With r2SCAN, we obtain for Au2GaBi2 in C2/m a unscreened plasma energy of free electrons of 5.15 eV, a least unscreened plasma energy over polarisations of 4.31 eV, a lowest plasmon of 11.98 eV, a plasmonic quality −ε1/ε2 at 633 nm of 0.64, a sunlight absorbed by an opaque piece of 26 % and a daylight through a 10 nm film of 15 %.
With r2SCAN, we obtain for Ti2CrRu in P4/mmm, #123 a unscreened plasma energy of free electrons of 4.95 eV, a least unscreened plasma energy over polarisations of 4.77 eV, a lowest plasmon of 10.15 eV, a sunlight absorbed by an opaque piece of 44 %, a daylight through a 10 nm film of 16 % and a width of hyperbolic range of 0.00 eV.
Calculations on Sc5SbTe4 in I4/m, #87 with r²SCAN+rVV10 yield a unscreened plasma energy of free electrons of 4.48 eV, a least unscreened plasma energy over polarisations of 4.38 eV, a lowest plasmon of 16.93 eV, a sunlight absorbed by an opaque piece of 56 %, a daylight through a 10 nm film of 59 % and a width of hyperbolic range of 0.00 eV.
With r²SCAN+rVV10, we obtain for AuGeTe2 in Pmm2 a unscreened plasma energy of free electrons of 6.15 eV, a least unscreened plasma energy over polarisations of 5.77 eV, a lowest plasmon of 16.05 eV, a plasmonic quality −ε1/ε2 at 633 nm of 0.60, a sunlight absorbed by an opaque piece of 27 % and a daylight through a 10 nm film of 14 %.
With r2SCAN, we obtain for BaPdZn in P213, #198 a unscreened plasma energy of free electrons of 2.46 eV, a lowest plasmon of 8.23 eV, a plasmonic quality −ε1/ε2 at 633 nm of 0.33, a sunlight absorbed by an opaque piece of 45 %, a daylight through a 10 nm film of 37 % and a mean interband ε2 from 800 to 2500 nm of 28.
Calculations on Ta2Mo3 in P4/mmm, #123 with r2SCAN yield a unscreened plasma energy of free electrons of 7.36 eV, a least unscreened plasma energy over polarisations of 6.96 eV, a lowest plasmon of 11.47 eV, a plasmonic quality −ε1/ε2 at 633 nm of 0.14, a sunlight absorbed by an opaque piece of 34 % and a daylight through a 10 nm film of 21 %.
Calculations on YNiRuGe2 in I-4m2, #119 with r2SCAN yield a unscreened plasma energy of free electrons of 4.01 eV, a least unscreened plasma energy over polarisations of 3.42 eV, a lowest plasmon of 2.06 eV, a width of clear window above plasmon of 0.00 eV, a plasmonic quality −ε1/ε2 at 633 nm of 0.25 and a sunlight absorbed by an opaque piece of 45 %.
Calculations on NiGaSi in F-43m, #216 with r2SCAN yield a unscreened plasma energy of free electrons of 7.72 eV, a lowest plasmon of 17.38 eV, a sunlight absorbed by an opaque piece of 35 %, a daylight through a 10 nm film of 45 % and a mean interband ε2 from 800 to 2500 nm of 6.7.